Ga₀.₆₂₅Fe₀.₃₇₅As (F4̄3m), random alloy / r2SCAN meta-GGA / mixing energy: 35.7 meV/atom / regular-solution interaction parameter: 0.305 eV per shared site / volumetric mass density: 5.17 g/cm³ / volume expansion relative to Vegard's rule: 1.3 %
CuAl0.375In0.625Se2 (I-42d), random alloy / r2SCAN meta-GGA / mixing energy: 5.9 meV/atom / regular-solution interaction parameter: 0.101 eV per shared site / volumetric mass density: 5.38 g/cm³ / volume expansion relative to Vegard's rule: 0.0 %
Al₃InC₃ (R3̄m), random alloy / r2SCAN meta-GGA / mixing energy: 73.2 meV/atom / regular-solution interaction parameter: 0.683 eV per shared site / volumetric mass density: 4.31 g/cm³ / volume expansion relative to Vegard's rule: 0.4 %
SrHf₀.₂₅Zr₀.₇₅O₃ (I4/mcm), random alloy / r2SCAN meta-GGA (remark: The cell didn't keep the structure that is given, since the atoms of one kind of site moved 0.36 Å together, so its values are those of a distorted form) / mixing energy: -4.6 meV/atom / regular-solution interaction parameter: -0.123 eV per shared site / volumetric mass density: 5.96 g/cm³ / volume expansion relative to Vegard's rule: 0.0 %
Cd₀.₈₉₃Mg₀.₁₀₇SiAs₂ (I4̄2d), random alloy / r2SCAN meta-GGA / mixing energy: -0.2 meV/atom / regular-solution interaction parameter: -0.010 eV per shared site / volumetric mass density: 4.88 g/cm³ / volume expansion relative to Vegard's rule: 0.0 %
PdS₀.₅Se₁.₅ (Pbca), random alloy / r2SCAN+rVV10 / mixing energy: 9.1 meV/atom / regular-solution interaction parameter: 0.073 eV per shared site / volumetric mass density: 6.27 g/cm³ / volume expansion relative to Vegard's rule: 0.5 %
Pb₀.₇₃₃Hg₀.₂₆₇Te (Fm3̄m), random alloy / r2SCAN+rVV10 / mixing energy: 24.5 meV/atom / regular-solution interaction parameter: 0.250 eV per shared site / volumetric mass density: 8.26 g/cm³ / volume expansion relative to Vegard's rule: 3.5 %
V₀.₂₅Al₁.₇₅O₃ (R3̄c), random alloy / r2SCAN+U / mixing energy: 19.4 meV/atom / regular-solution interaction parameter: 0.443 eV per shared site / volumetric mass density: 4.11 g/cm³ / volume expansion relative to Vegard's rule: 0.3 %